Ag₂CdSiSe₂S₂ (space group No. 5) by DFT-r2SCAN -> dE_g/dP 56.3 meV/GPa, calculated band gap volume deformation potential -3.15 eV, hydrostatic bulk modulus 56.0 GPa
copper molybdenum oxide Cu₄Mo₅O₁₇ (space group No. 2), (0 0 1)-oriented surface, outermost layer Cu, subsurface O, a half-occupied layer of O and O, from the bulk band edges by DFT-r2SCAN -> surface ionization energy 5.80 eV